Simulation summary

formula & symmetry & case & functional & share of the lattice thermal conductivity that is tunnelling between modes at 300 K by the Boltzmann equation in a learned potential [%] & share of the heat-carrying phonons' scattering that is by four-phonon collisions at 300 K by the Boltzmann equation in a learned potential [%] & free path beyond which half of the heat is carried at 300 K by the Boltzmann equation in a learned potential [nm] \\
\hline
InGaO3 & R3c & temperature: 300 & Boltzmann equation in PET-OMAD, on a structure that the potential relaxed and DFT didn't & 5 & 5 & 47.3 \\